Calculated properties

Crystal  Space group  System  Theory  Remark  Theoretical electronic band gap [eV]  measured
hexagonal BaSr  No. 187  -  r2SCAN  -  0.0  -
USc3K3S8  R-3m, No. 166  -  r²SCAN+rVV10  -  0.8  -
PtCo4Ni3  Pmm2  +2% biaxial strain in the (010) plane  HSE06  -  0.0  -
rhombohedral Pa<sub>4</sub>CmO<sub>10</sub>  No. 166  -  HSE06  -  0.0  -
tetragonal Hf<sub>5</sub>WZn<sub>2</sub>  No. 139  -  HISS  -  0.0  -
monoclinic Hf<sub>4</sub>Mo<sub>2</sub>C<sub>3</sub>As<sub>3</sub>  No. 15  -  r2SCAN  -  0.0  -
rhombohedral Rb<sub>3</sub>Ce<sub>3</sub>NpS<sub>8</sub>  No. 166  -  HSE06  -  2.4  -
monoclinic magnesium metastannate  No. 11  -  r2SCAN  -  3.1  MgSnO3 (phase not stated): optical gap 3.38 eV (film, direct allowed, spray-deposited from 1:1 Mg:Sn solution, annealed at 500 C, Tauc plot)
monoclinic YInGe<sub>2</sub>O<sub>7</sub>  No. 5  biaxially strained by +2% in the (001) plane  HSE06  -  4.6  -
orthorhombic ZrTiGe<sub>2</sub>  No. 51  -  WC  -  0.0  -
tetragonal KBaOsO<sub>4</sub>  No. 107  -  HSE06  -  2.1  -
triclinic CaAl<sub>2</sub>Ge<sub>2</sub>O<sub>8</sub>  No. 2  -  HSE06  -  5.8  -
Gd<sub>1.5</sub>Bi<sub>0.5</sub>Sn<sub>2</sub>O<sub>7</sub>  No. 227  substitutionally disordered alloy  HSE06  The cell didn't keep the structure that is given, since the atoms of one kind of site moved 0.09 Å together, so its values are those of a distorted form  4.5  -
triclinic C<sub>14</sub>H<sub>9</sub>ClN<sub>4</sub>O<sub>5</sub>S  No. 2  -  r²SCAN+rVV10  -  1.7  -
orthorhombic Fe<sub>5</sub>Co<sub>6</sub>In  No. 71  (001) plane strained biaxially by +1.6%, remaining dimensions unchanged  HSE06  -  0.0  -
rhombohedral Na<sub>3</sub>Tl<sub>3</sub>SnCl<sub>8</sub>  No. 166  -  r²SCAN+rVV10  -  2.6  -
rhombohedral FrKI<sub>2</sub>  No. 166  biaxially strained by +3% in the (0001) plane  r2SCAN  -  4.1  -
orthorhombic scandium monocarbide  No. 62  -  r2SCAN  -  0.0  ScC (Fm-3m): band gap 0 eV (a metal, no gap)
triclinic C<sub>10</sub>H<sub>2</sub>F<sub>4</sub>O<sub>2</sub>S  No. 2  -  PBEsol+D3(BJ)  -  2.8  -
orthorhombic Ac<sub>4</sub>CoCl<sub>5</sub>  No. 71  -  HSE06  -  0.1  -
hexagonal RbScTe<sub>2</sub>  No. 194  (0001) plane strained biaxially by +1.6%, remaining dimensions unchanged  DD-PBE0  -  1.8  -
monoclinic Bi<sub>2</sub>SnS<sub>4</sub>  No. 12  -  HSE06  -  1.1  Bi2SnS4 (hexagonal): band gap 0.54 eV
monoclinic Bi<sub>6</sub>TiO<sub>8</sub>(PO<sub>4</sub>)<sub>2</sub>  No. 5  -  r2SCAN  -  3.0  -
monoclinic Mg<sub>7</sub>Cd<sub>7</sub>Zn<sub>13</sub>SnTe<sub>28</sub>  No. 5  -  HSEsol  -  1.4  -
orthorhombic Zr<sub>2</sub>HfN  No. 71  -  LAK  -  0.0  -
MgCd2GeTe2Se2  P3m1  -  DD-RSH-CAM with spin-orbit coupling  -  1.0  -
CdSiAs<sub>1.5</sub>P<sub>0.5</sub>  No. 122  substitutionally disordered alloy  HSE06  -  1.7  -
monoclinic europium oxysulfate  No. 15  -  HSE06  -  2.9  -
CuAlS2  Pmn21  -  rSCAN  -  0.6  CuAlS2 (I-42d): band gap 3.6 eV (direct)
Ga1.792Al0.208O3  R-3c  random alloy  HSE06  -  4.9  -
monoclinic Hf<sub>2</sub>ZrTiO<sub>8</sub>  No. 12  (001) plane strained biaxially by +1.5%, remaining dimensions unchanged  PBEsol  -  2.4  -
tetragonal KAg<sub>2</sub>PSe<sub>4</sub>  No. 121  -  HSE06  -  1.2  -